DFT results

DFT (r2SCAN) gives F1 Ga1 O1 (P2_1/c) a n(F 2p) per atom summed over filled states of 5.5 and a DOS-weighted average of E − E_VBM over occupied F 2p states of -3.32 eV.
r²SCAN+U predicts that BaSm2CoO5 (Immm) has a crystallographic density Dx of 7.33 g/cm³ and an E_compound − E_competing phases of -31 meV/atom.
HSE06 with spin–orbit coupling gives Zn0.75Cd0.25S0.625Te0.375/Cd0.5625Mg0.4375S on Cd0.5625Mg0.4375S(001) an Ec(Cd0.5625Mg0.4375S) - Ec(Zn0.75Cd0.25S0.625Te0.375) of -0.157 eV, an Ev(Zn0.75Cd0.25S0.625Te0.375) - Ev(Cd0.5625Mg0.4375S) of 1.370 eV, a calculated bandgap of Zn0.75Cd0.25S0.625Te0.375 of 1.780 eV and a calculated bandgap of Cd0.5625Mg0.4375S of 2.993 eV.
PET-OMat-S (machine-learned potential) predicts that ZrTi2Pt3Si3 (P3m1) (+2% biaxial strain in the (0001) plane, other dimensions held) has an E(ε) − E(0) of 15.55 meV/atom and a mean in-plane stress σ∥ (positive = tensile) of 6.727 GPa.
DFT (r2SCAN) predicts that RbNpF6 (R-3) has a Np atomic magnetic moment μ(Np) of 1.77 μ_B.
DFT (r2SCAN) gives glassy cobalt-yttrium-boron (66 at.% Co, 5 at.% Y and 29 at.% B) (remark: a learned potential made the glass) a dens. of 7.703 g/cm³ and a formation energy per atom of -0.057 eV atom⁻¹.
r²SCAN+rVV10 gives PtWSe4 (C2/m) a formation energy per atom of -0.45 eV atom⁻¹.
DFT (r2SCAN) predicts that Ca1 Nb2 O11 P2 (C2/c) has an αe of 5.04, a polaron binding energy E_pol (electron) of 452 meV, a hole polaron coupling constant (Froehlich alpha) of 6.03 and a ⟨ħω_LO⟩ of 83 meV.